[r2SCAN meta-GGA] alpha-BeSO₄, at T = 300 K: median mean free path of heat-carrying phonons = 23 nm, median vg of heat-carrying phonons = 4.1 km/s, median phonon scattering time for heat-carrying modes = 5.1 ps